DFT results

## MnGeBr₄ (C2/m, monoclinic)
r²SCAN+U+rVV10 shifted to the HSE06 gap results
E_onset (direct absorption, α = 1/μm): 3.89 eV
calculated absorption onset energy minus bandgap: 0.43 eV
E_onset (direct absorption, α = 10/μm): 4.09 eV
absorption coefficient at 589 nm from direct transitions: 0.00 per μm
η_max of an ideal 0.5 μm thick solar cell (direct transitions only): 0.1 %

## Ac₂Be₂SiO₇ (P4̄2₁m, tetragonal)
r²SCAN shifted to the HSE06 gap results
E_onset (direct absorption, α = 1/μm): 6.37 eV
calculated absorption onset energy minus bandgap: 0.51 eV
E_onset (direct absorption, α = 10/μm): 7.51 eV
absorption coefficient at 589 nm from direct transitions: 0.00 per μm
η_max of an ideal 0.5 μm thick solar cell (direct transitions only): 0.0 %

## RbTlThBr6 (P-31c)
r²SCAN+rVV10 shifted to the HSE06 gap results
E_onset (direct absorption, α = 1/μm): 4.63 eV
calculated absorption onset energy minus bandgap: 0.11 eV
E_onset (direct absorption, α = 10/μm): 4.96 eV
absorption coefficient at 589 nm from direct transitions: 0.00 per μm
η_max of an ideal 0.5 μm thick solar cell (direct transitions only): 0.0 %

## BaIn(BF4)F2 (P1)
r²SCAN shifted to the HSE06 gap results
E_onset (direct absorption, α = 1/μm): 5.07 eV
calculated absorption onset energy minus bandgap: 0.55 eV
E_onset (direct absorption, α = 10/μm): 5.10 eV
absorption coefficient at 589 nm from direct transitions: 0.00 per μm
η_max of an ideal 0.5 μm thick solar cell (direct transitions only): 0.0 %

## C₇H₇ClO₄ (P1̄, triclinic)
r²SCAN+rVV10 shifted to the HSE06 gap results
E_onset (direct absorption, α = 1/μm): 3.80 eV
calculated absorption onset energy minus bandgap: 0.18 eV
E_onset (direct absorption, α = 10/μm): 3.93 eV
absorption coefficient at 589 nm from direct transitions: 0.00 per μm
η_max of an ideal 0.5 μm thick solar cell (direct transitions only): 0.3 %

## YbYAl6(BO3)8 (R32)
r²SCAN shifted to the HSE06 gap results
E_onset (direct absorption, α = 1/μm): 3.99 eV
calculated absorption onset energy minus bandgap: 0.01 eV
E_onset (direct absorption, α = 10/μm): 4.01 eV
absorption coefficient at 589 nm from direct transitions: 0.00 per μm
η_max of an ideal 0.5 μm thick solar cell (direct transitions only): 0.0 %

## RbNa₂AcBr₆ (R3, rhombohedral)
r²SCAN+rVV10 shifted to the HSE06 gap results
E_onset (direct absorption, α = 1/μm): 5.64 eV
calculated absorption onset energy minus bandgap: 0.05 eV
E_onset (direct absorption, α = 10/μm): 6.16 eV
absorption coefficient at 589 nm from direct transitions: 0.00 per μm
η_max of an ideal 0.5 μm thick solar cell (direct transitions only): 0.0 %

## alpha-samarium metaborate
r²SCAN shifted to the HSE06 gap results
remark: 4f levels left out
E_onset (direct absorption, α = 1/μm): 7.68 eV
calculated absorption onset energy minus bandgap: 0.22 eV
E_onset (direct absorption, α = 10/μm): 8.30 eV
absorption coefficient at 589 nm from direct transitions: 0.00 per μm
η_max of an ideal 0.5 μm thick solar cell (direct transitions only): 0.0 %

## CaSb₂F₈ (C2/m, monoclinic)
r²SCAN+rVV10 shifted to the HSE06 gap results
E_onset (direct absorption, α = 1/μm): 6.15 eV
calculated absorption onset energy minus bandgap: 0.33 eV
E_onset (direct absorption, α = 10/μm): 6.36 eV
absorption coefficient at 589 nm from direct transitions: 0.00 per μm
η_max of an ideal 0.5 μm thick solar cell (direct transitions only): 0.0 %

## Cs2TlRh3F12 (R-3m)
r²SCAN shifted to the HSE06 gap results
E_onset (direct absorption, α = 1/μm): 3.06 eV
calculated absorption onset energy minus bandgap: 0.19 eV
E_onset (direct absorption, α = 10/μm): 3.71 eV
absorption coefficient at 589 nm from direct transitions: 0.00 per μm
η_max of an ideal 0.5 μm thick solar cell (direct transitions only): 4.1 %

## Ra₂TeF₂ (I4/mmm, tetragonal)
r²SCAN+rVV10 shifted to the HSE06 gap results
E_onset (direct absorption, α = 1/μm): 3.47 eV
calculated absorption onset energy minus bandgap: 0.08 eV
E_onset (direct absorption, α = 10/μm): 3.97 eV
absorption coefficient at 589 nm from direct transitions: 0.00 per μm
η_max of an ideal 0.5 μm thick solar cell (direct transitions only): 1.4 %

## FeAmTeO₆ (P3̄1c, trigonal)
r²SCAN+U shifted to the HSE06 gap results
E_onset (direct absorption, α = 1/μm): 2.84 eV
calculated absorption onset energy minus bandgap: 0.10 eV
E_onset (direct absorption, α = 10/μm): 3.61 eV
absorption coefficient at 589 nm from direct transitions: 0.00 per μm
η_max of an ideal 0.5 μm thick solar cell (direct transitions only): 6.2 %

## YRhTeO₆ (P3̄1c, trigonal)
r²SCAN shifted to the HSE06 gap results
E_onset (direct absorption, α = 1/μm): 4.23 eV
calculated absorption onset energy minus bandgap: 0.15 eV
E_onset (direct absorption, α = 10/μm): 4.47 eV
absorption coefficient at 589 nm from direct transitions: 0.00 per μm
η_max of an ideal 0.5 μm thick solar cell (direct transitions only): 0.0 %

## BiInF6 (R-3)
r²SCAN shifted to the HSE06 gap + SOC results
E_onset (direct absorption, α = 1/μm): 5.70 eV
calculated absorption onset energy minus bandgap: 0.41 eV
E_onset (direct absorption, α = 10/μm): 5.70 eV
absorption coefficient at 589 nm from direct transitions: 0.00 per μm
η_max of an ideal 0.5 μm thick solar cell (direct transitions only): 0.0 %

## CsRbHBr₃ (Cmcm, orthorhombic)
r²SCAN+rVV10 shifted to the HSE06 gap results
E_onset (direct absorption, α = 1/μm): 5.21 eV
calculated absorption onset energy minus bandgap: 0.09 eV
E_onset (direct absorption, α = 10/μm): 6.20 eV
absorption coefficient at 589 nm from direct transitions: 0.00 per μm
η_max of an ideal 0.5 μm thick solar cell (direct transitions only): 0.0 %

## RbGdBeF₆ (P2₁/m, monoclinic)
r²SCAN shifted to the HSE06 gap results
E_onset (direct absorption, α = 1/μm): 9.84 eV
calculated absorption onset energy minus bandgap: 0.21 eV
E_onset (direct absorption, α = 10/μm): 9.98 eV
absorption coefficient at 589 nm from direct transitions: 0.00 per μm
η_max of an ideal 0.5 μm thick solar cell (direct transitions only): 0.0 %